According to M06-SX, Se₂Br (C2/m) has a calculated bandgap energy of 1.7 eV.

According to r2SCAN+rVV10, a film of SiO₂(100) (P4₁2₁2) on orthorhombic MgNb₂O₆(010) has a closest atomic contact across the interface of 1.66 Å and a dipole-induced potential shift at the interface of 1.81 eV.

According to r²SCAN, AgZnAl₂ (P2/m) has an electronic density of states at the Fermi level N(EF) of 0.29 per eV per atom.

At the r²SCAN level, Nb2CuAl3 (P63/mmc) shows a NN Cu–Al separation of 2.49 Å and a first-neighbor distance r(Nb–Nb) of 2.88 Å.

According to r2SCAN shifted to the HSE06 gap, SrY2IrO6 (P21/c) has a refractive index n (λ → ∞) of 2.14, an ε∞ of 4.58, a refractive index n (λ = 589 nm) of 2.15, a Δn(λ → ∞) of 0.161, a birefringence (λ = 589 nm) of 0.345 and a direct-transition absorption onset at α = 1 × 10⁴ cm⁻¹ of 1.77 eV.

At the r2SCAN+rVV10 level, FeTe (Cmme) shows an energy of exfoliation of 21.0 meV/Å² and an E_exf (no vdW term) of 5.45 meV/Å².

According to r2SCAN+rVV10, TlAgHg₂As₂Se₆ (I-42m) has a calculated bandgap energy of 1.1 eV.

According to r²SCAN, CrPd₃Pt₁₂ (P4/mmm) has a magnetic moment of 0.0 μ_B/atom.

At the HSE level, a Ga vacancy in tetragonal AgGaS₂ (remark: further charges may be stable) shows a (3+/1+) level relative to the valence band maximum of 0.03 eV, a (3+/1+) level's depth below the conduction band minimum of 2.25 eV, a (1+/0) level relative to the valence band maximum of 1.07 eV, a (1+/0) level's depth below the conduction band minimum of 1.21 eV, a (0/2−) level relative to the valence band maximum of 1.20 eV and a (0/2−) level's depth below the conduction band minimum of 1.08 eV.

According to r²SCAN, YCu₆Al₆ (Immm) has a calculated density of 5.66 g/cm3, an energy relative to the most stable decomposition products of 4 meV atom⁻¹, a cohesive energy Ec of 4.16 eV per atom and a total DOS at the Fermi energy of 0.23 per eV per atom.

At the r²SCAN level, In2Sn4Bi (Cmmm) shows an average Bader volume of In of 28.5 Å³, an average Bader volume of Sn of 27.8 Å³ and an average Bader volume of Bi of 31.1 Å³.

According to r²SCAN, Ti₆Ir₅Cu (Immm) has a plasma frequency ωp of 4.25 eV, a root-mean-square Fermi velocity of 3.36 ×10⁵ m/s, a ρ0 × λ of 10.2 ×10⁻¹⁶ Ω m², a smallest principal plasma frequency of 3.55 eV, a max. plasma freq. of 5.36 eV and a best-axis ρλ of 6.69 ×10⁻¹⁶ Ω m².

At the HSE level, Y2GaAlN4 (C2/m) (-1% uniaxial strain along [010]) shows a volume of 12 Å³/atom.

According to r²SCAN, Sr₂Rh₂Ge (C2/c) has an avg. Bader charge (Sr) of 1.28 e, an avg. Bader charge (Rh) of -1.15 e and an avg. Bader charge (Ge) of -0.28 e.

According to r2SCAN+SOC, Ca4PbTe5 (I4/mmm) (at 1 GPa) has a calculated direct band gap of 0.848 eV.

At the r2SCAN on a learned potential's paths level, migration of the B interstitial in NdCo₂B₂ (I4/mmm) (path: the easiest) shows a migration barrier Em of 2.02 eV.